Computed values

1. orthorhombic V3PtC (space group Imma): r2SCAN meta-GGA energy above hull 65 meV/atom, cohesive energy 6.01 eV/atom, states at Fermi level 0.35 per eV per atom, unenhanced Sommerfeld coefficient 4.15 mJ/(mol K²), density 9.60 g/cm³, formation energy with spin-orbit coupling -0.549 eV/atom
2. tetragonal LiLaPdGe2 (space group I-4m2): r2SCAN meta-GGA energy above hull 0.0 meV/atom, cohesive energy 4.30 eV/atom, states at Fermi level 0.40 per eV per atom, unenhanced Sommerfeld coefficient 4.75 mJ/(mol K²), density 6.82 g/cm³
3. SnSi7 (space group Cmm2): PET-OMAD-S (machine-learned potential) lowest optical phonon at the zone centre (negative if imaginary) 74.30 cm⁻¹, mean linear thermal expansion coefficient at 300 K 2.574 10⁻⁶/K, mean Grüneisen parameter at 300 K 0.372, heat capacity at constant pressure at 300 K 166.96 J/(mol K), entropy at 298.15 K 191.04 J/(mol K)
4. orthorhombic Ba12Zn5In (space group Immm): r2SCAN meta-GGA energy above hull 41 meV/atom, cohesive energy 2.06 eV/atom, states at Fermi level 0.92 per eV per atom, unenhanced Sommerfeld coefficient 38.9 mJ/(mol K²), density 4.36 g/cm³
5. rhombohedral CrB3 (space group R-3m), element: Cr: r2SCAN, harmonic, at constant volume harmonic heat capacity at 298 K by r2SCAN 56.0 J/(mol K)
6. CsCl-type ScPd: PET-OMAD-S (machine-learned potential) mean linear thermal expansion coefficient at 300 K 14.80 10⁻⁶/K, mean Grüneisen parameter at 300 K 2.202, heat capacity at constant pressure at 300 K 49.18 J/(mol K), entropy at 298.15 K 78.70 J/(mol K)
7. orthorhombic La3Cu (space group Cmcm): r2SCAN meta-GGA energy above hull 17 meV/atom, cohesive energy 3.99 eV/atom, states at Fermi level 1.00 per eV per atom, unenhanced Sommerfeld coefficient 9.44 mJ/(mol K²), density 6.52 g/cm³
8. rhombohedral Y2Co5Ni12 (space group R-3m): r2SCAN meta-GGA energy above hull 37 meV/atom, cohesive energy 4.77 eV/atom, states at Fermi level 0.85 per eV per atom, unenhanced Sommerfeld coefficient 38.2 mJ/(mol K²), density 8.30 g/cm³
9. In–W–O glass (32.8 at.% In, 4.5 at.% W and 62.7 at.% O): r2SCAN+rVV10 (remark: a learned potential made the glass) vibrational entropy at 300 K 2.71 k_B per atom, zero-point energy 62.4 meV/atom
10. orthorhombic CaLaMg4 (space group Imm2): r2SCAN meta-GGA energy above hull 97 meV/atom, cohesive energy 2.19 eV/atom, states at Fermi level 0.98 per eV per atom, unenhanced Sommerfeld coefficient 13.86 mJ/(mol K²), density 2.56 g/cm³
11. tetragonal CsKNa2Li12Si4O16 (space group I4/m): r2SCAN meta-GGA isochoric heat capacity (50 K) 86 J/(mol K), isochoric heat capacity (100 K) 241 J/(mol K), isochoric heat capacity (200 K) 486 J/(mol K), isochoric heat capacity (298 K) 634 J/(mol K), isochoric heat capacity (600 K) 806 J/(mol K), isochoric heat capacity (1000 K) 864 J/(mol K)
12. tetragonal Os5AlSi4 (space group P4/mmm), temperature: 300: self-consistent phonons (a learned potential corrected by r2SCAN, on DFT's structure as the potential relaxed it when warm) vibrational entropy at 300 K by SCPH in a potential corrected to r2SCAN 264 J/(mol K), temperature from which it is stable by SCPH in a potential corrected to r2SCAN 0.0 K, anharmonicity σ, without zero-point motion, at 300 K by SCPH in a potential corrected to r2SCAN 0.20
13. monoclinic In7HfV7O28(CO4) (space group Cm): a learned potential, harmonic, at constant volume, without any electrons' part, on a structure that the potential relaxed and DFT didn't harmonic heat capacity at 298 K by a learned potential 859 J/(mol K)
14. AuGa2 with 2 of 7 Au atoms replaced by Ni and 3 of 14 Ga atoms by Zn: r2SCAN meta-GGA volume change on forming from the elements 0.720 %, heat of formation -0.250 eV/atom, energy above competing phases 0.015 eV/atom
15. RhPt4, slab cut parallel to the (110) plane, parent-cubic {210} orientation, thickness of about 9 Å, with replacement of the outermost platinum by nickel: PBEsol+DMFT electronic heat capacity coefficient γ 32.820 mJ/(mol K²)
16. RhCo2Pt2 (space group C2/m): PBEsol+DMFT electronic heat capacity coefficient γ 73.45 mJ/(mol K²)
17. Sc2Mg2Ag3Zn (space group P-4m2): r2SCAN meta-GGA energy above hull 9 meV/atom, cohesive energy 2.97 eV/atom, states at Fermi level 0.60 per eV per atom, unenhanced Sommerfeld coefficient 11.36 mJ/(mol K²), density 5.90 g/cm³
18. stannite-type copper cadmium tin selenide (Cu2CdSnSe4): r2SCAN, harmonic, at constant volume harmonic heat capacity at 298 K by r2SCAN 191.2 J/(mol K)
19. hexagonal Ni12Pd2Ge7 (space group P-6): r2SCAN meta-GGA energy above hull 41 meV/atom, cohesive energy 4.61 eV/atom, states at Fermi level 0.33 per eV per atom, unenhanced Sommerfeld coefficient 16.2 mJ/(mol K²), density 9.20 g/cm³
20. monoclinic Gd5As2O10I (space group C2/m): r2SCAN meta-GGA isochoric heat capacity (50 K) 88 J/(mol K), isochoric heat capacity (100 K) 193 J/(mol K), isochoric heat capacity (200 K) 313 J/(mol K), isochoric heat capacity (298 K) 371 J/(mol K), isochoric heat capacity (600 K) 425 J/(mol K), isochoric heat capacity (1000 K) 439 J/(mol K)
21. Li3NpAs2 (space group P-3m1): r2SCAN meta-GGA energy above hull 0.0 meV/atom, cohesive energy 3.52 eV/atom, states at Fermi level 0.06 per eV per atom, unenhanced Sommerfeld coefficient 0.90 mJ/(mol K²), density 6.22 g/cm³, formation energy with spin-orbit coupling -1.005 eV/atom
22. tetragonal Mg5Pd4In (space group P4/mmm): r2SCAN meta-GGA energy above hull 0.0 meV/atom, cohesive energy 3.35 eV/atom, states at Fermi level 0.36 per eV per atom, unenhanced Sommerfeld coefficient 8.4 mJ/(mol K²), density 6.45 g/cm³
23. cubic TiW3 (space group Fm-3m): r2SCAN meta-GGA heat capacity at constant pressure at 300 K 96.0 J/(mol K), specific heat at 300 K 0.160 J/(g K), electrons part of heat capacity 2.0 J/(mol K)
24. orthorhombic CoZn5 (space group Cmmm): r2SCAN meta-GGA energy above hull 64 meV/atom, cohesive energy 2.02 eV/atom, states at Fermi level 0.28 per eV per atom, unenhanced Sommerfeld coefficient 3.90 mJ/(mol K²), density 8.15 g/cm³
25. Ru3OsGa4Al4 (space group P4mm): r2SCAN, harmonic ratio of the lowest phonon gap's upper edge to its lower (1 if there is no gap) by r2SCAN 1.06, zero-point energy by r2SCAN 41.8 meV per atom, vibrational entropy at 298 K by r2SCAN 313 J/(mol K)
26. Si–Al–Mg–O glass (16.2 at.% Si, 13.1 at.% Al, 9.3 at.% Mg and 61.4 at.% O): r2SCAN+rVV10 (remark: a learned potential made the glass) vibrational entropy at 300 K 1.73 k_B per atom, zero-point energy 93.8 meV/atom
27. rhombohedral Pd2ZrAl (space group R-3m): r2SCAN meta-GGA energy above hull 22 meV/atom, cohesive energy 5.20 eV/atom, states at Fermi level 0.52 per eV per atom, unenhanced Sommerfeld coefficient 4.92 mJ/(mol K²), density 8.27 g/cm³
28. tetragonal Al4PAs2Sb (space group P-4m2): r2SCAN meta-GGA lowest optical phonon at the zone centre (negative if imaginary) 71.71 cm⁻¹, mean linear thermal expansion coefficient at 300 K 4.303 10⁻⁶/K, mean Grüneisen parameter at 300 K 0.619, heat capacity at constant pressure at 300 K 175.28 J/(mol K), entropy at 298.15 K 211.36 J/(mol K)
29. AgSn5 (space group Cmmm): r2SCAN meta-GGA energy above hull 234 meV/atom, cohesive energy 2.96 eV/atom, states at Fermi level 0.44 per eV per atom, unenhanced Sommerfeld coefficient 6.18 mJ/(mol K²), density 7.40 g/cm³, formation energy with spin-orbit coupling 0.237 eV/atom
30. amorphous W52Ni37Al11: r2SCAN meta-GGA (remark: a learned potential made the glass; some cells are partly ordered) states at Fermi level 0.71 per eV per atom, bare Sommerfeld coefficient 2.0 ×10⁻⁴ k_B/K per atom
31. Hf2Ti2O (space group P4/mmm): PBEsol+DMFT electronic heat capacity coefficient γ 9.985 mJ/(mol K²)
32. trigonal YSc2Al3N6 (space group P3m1): r2SCAN meta-GGA lowest optical phonon at the zone centre (negative if imaginary) 104.9 cm⁻¹, mean linear thermal expansion coefficient at 300 K 9.117 10⁻⁶/K, mean Grüneisen parameter at 300 K 2.055, heat capacity at constant pressure at 300 K 225.2 J/(mol K), entropy at 298.15 K 189.7 J/(mol K)